Q: What does DFT-r2SCAN give for Y2Mo2C3 (No. 12)?
A: The volume of the conventional unit cell (14 atoms) is 207.8 Å³.